Within r2SCAN+rVV10, IrTe3 (space group P21/c) is found to have a unit cell volume (32 atoms) of 894.4 Å³ and a volume per atom of 27.95 Å³.
Ni3Si2 (space group R-3m) was studied in r²SCAN, where its unit cell volume (hexagonal axes, 30 atoms) equals 359.4 Å³ and its volume per atom equals 11.98 Å³.
Within r²SCAN, NpK3Si2O8 (space group C2/m) is found to have a unit cell volume (28 atoms) of 425.9 Å³ and a volume per atom of 15.21 Å³.
BaLi2As2 (space group I4/mmm) was studied in GGA-PBEsol, where its unit cell volume equals 216.0 Å³ and its number of atoms in the cell equals 10.